DFT results

We ran r2SCAN on LiHf$_{3}$Re$_{2}$ (P4/nmm) and found that its formation energy is -0.24 eV atom⁻¹.